crystal & space group & system & theory & remark & result \\
\hline
V2YTbO8 & I-4m2, #119 & - & r²SCAN & - & ⟨V_Bader⟩(Tb) 13.3 Å³; ⟨V_Bader⟩(Y) 12.0 Å³; ⟨V_Bader⟩(V) 7.4 Å³; ⟨V_Bader⟩(O) 15.0 Å³ \\
V5CdTl4O15Cl & P4, #75 & - & r2SCAN+SOC & - & r2SCAN band gap with spin-orbit coupling 2.00 eV \\
SnAg2SrSe4 & I222, #23 & n-type carriers & r2SCAN+SOC & The undoped crystal's own electrons and holes change the coefficient by 10 μV/K or more up to 10¹⁹ per cm³ at 600 K and up to 10¹⁹ at 900 K, and the second set's often at heavier doping and lower temperature too. Those values hang on the gap, and on giving electrons and holes the same relaxation time. r2SCAN usually makes a gap too narrow. HSE06 gives these bands a gap of 0.62 eV & 300 K Seebeck coefficient when doped to 1e+18 carriers per cubic centimeter -321 uV/K; 300 K Seebeck coefficient when doped to 1e+19 carriers per cubic centimeter -150 uV/K; 300 K Seebeck coefficient when doped to 1e+20 carriers per cubic centimeter -43 uV/K; 300 K Seebeck coefficient when doped to 1e+21 carriers per cubic centimeter -57 uV/K \\
Ca2V2O7 & C2/m & (001) surface, ending in half a plane of Ca over 2 O, from the bulk band edges & r²SCAN & - & surface electron affinity χ 4.33 eV \\
CuYBaSe3 & Cmcm, #63 & - & r2SCAN+rVV10 & - & compression modulus 53 GPa \\
cadmium orthogermanate & C2/m, #12 & keeping the Cd2SnO4 lattice & SevenNet-l3i5+D3(BJ) (machine-learned potential) & - & softest optical mode frequency at q = 0 (negative if unstable) -94.19 1/cm \\
Ag(111) on VC(001) (rock salt structure) & - & - & r2SCAN+rVV10 & - & reversible work per unit area to separate the interface into two free surfaces 1.67 J/m2; Wad (capped at 2γ_metal) 1.67 J/m2; contact angle 69.4 deg; interfacial distance 2.40 angstrom \\
Sc2ZnGeO6 & R3, #146 & 300 K & r²SCAN & - & heat-carrier mean free path (median) 51 nm; median velocity of the phonons responsible for heat conduction 3.6 km/s; median lifetime of heat-carrying phonons 11 ps \\